{"formula": "ZnIn6Bi", "sg": "C2/m", "xc": "r2SCAN", "interband ε_2 at 0.5 eV": 159, "interband ε_2 at 0.75 eV": 97, "interband ε_2 at 1 eV": 69, "interband ε_2 at 1.25 eV": 51, "interband ε_2 at 1.5 eV": 42, "interband ε_2 at 2 eV": 24}
{"formula": "orthorhombic titanium palladium carbide Ti3PdC", "sg": "Imma", "xc": "r2SCAN", "interband ε_2 at 3 eV": 17, "interband ε_2 at 5 eV": 10}
{"formula": "cubic intermetallic Pd2ZnIn", "sg": "Fm-3m", "xc": "r2SCAN", "interband ε_2 at 0.5 eV": 12, "interband ε_2 at 0.75 eV": 3.3, "interband ε_2 at 1 eV": 1.7, "interband ε_2 at 1.25 eV": 1.1, "interband ε_2 at 1.5 eV": 0.93, "interband ε_2 at 2 eV": 2.5}
{"formula": "rhombohedral palladium platinum aluminum silicide Pd3PtAl3Si", "sg": "R3", "xc": "r2SCAN", "interband ε_2 at 0.5 eV": 7.9, "interband ε_2 at 0.75 eV": 5.8, "interband ε_2 at 1 eV": 14, "interband ε_2 at 1.25 eV": 23, "interband ε_2 at 1.5 eV": 27, "interband ε_2 at 2 eV": 18}
{"formula": "monoclinic cesium cerium palladium sulfide CsCePdS3", "sg": "P21/m", "xc": "r2SCAN+rVV10", "interband ε_2 at 0.5 eV": 1.8, "interband ε_2 at 0.75 eV": 4.4, "interband ε_2 at 1 eV": 3.7, "interband ε_2 at 1.25 eV": 4.5, "interband ε_2 at 1.5 eV": 4.9, "interband ε_2 at 2 eV": 3.6}
{"formula": "monoclinic nickel ruthenium arsenide NiRu3As4", "sg": "Pm", "xc": "r2SCAN", "interband ε_2 at 0.5 eV": 27, "interband ε_2 at 0.75 eV": 30, "interband ε_2 at 1 eV": 30, "interband ε_2 at 1.25 eV": 25, "interband ε_2 at 1.5 eV": 21, "interband ε_2 at 2 eV": 20}
{"formula": "Sc8Si3AsTe4", "sg": "R-3m", "xc": "r2SCAN", "interband ε_2 at 0.5 eV": 0.71, "interband ε_2 at 0.75 eV": 3.3, "interband ε_2 at 1 eV": 9.7, "interband ε_2 at 1.25 eV": 14, "interband ε_2 at 1.5 eV": 17, "interband ε_2 at 2 eV": 14}
{"formula": "tetragonal intermetallic Ti8PtAu3", "sg": "P4/mmm", "xc": "r2SCAN", "interband ε_2 at 3 eV": 11, "interband ε_2 at 5 eV": 8.6}
{"formula": "tetragonal intermetallic Zr6ZnGa", "sg": "P4/mmm", "xc": "r2SCAN", "interband ε_2 at 3 eV": 15, "interband ε_2 at 5 eV": 5.9}
{"formula": "monoclinic gold rhodium telluride AuRhTe4", "sg": "C2/m", "xc": "r2SCAN+rVV10", "interband ε_2 at 3 eV": 12, "interband ε_2 at 5 eV": 5.3}
{"formula": "tetragonal samarium osmium silicide SmOs2Si2", "sg": "I4/mmm", "xc": "r2SCAN", "interband ε_2 at 3 eV": 10, "interband ε_2 at 5 eV": 10}
{"formula": "monoclinic intermetallic Ba2CaSn2", "sg": "C2/m", "xc": "r2SCAN", "interband ε_2 at 3 eV": 12, "interband ε_2 at 5 eV": 4.9}
{"formula": "hexagonal intermetallic NbZn2", "sg": "P63/mmc", "xc": "r2SCAN", "interband ε_2 at 3 eV": 14, "interband ε_2 at 5 eV": 9.1}
{"formula": "hexagonal intermetallic DyCdGa", "sg": "P-62m", "xc": "r2SCAN", "interband ε_2 at 0.5 eV": 23, "interband ε_2 at 0.75 eV": 33, "interband ε_2 at 1 eV": 40, "interband ε_2 at 1.25 eV": 33, "interband ε_2 at 1.5 eV": 30, "interband ε_2 at 2 eV": 24}
{"formula": "LiRuPdSi", "sg": "F-43m", "xc": "r2SCAN", "interband ε_2 at 0.5 eV": 18, "interband ε_2 at 0.75 eV": 15, "interband ε_2 at 1 eV": 15, "interband ε_2 at 1.25 eV": 17, "interband ε_2 at 1.5 eV": 22, "interband ε_2 at 2 eV": 15}
{"formula": "Sr3In3Ga8", "sg": "Immm", "xc": "r2SCAN", "interband ε_2 at 3 eV": 16, "interband ε_2 at 5 eV": 4.0}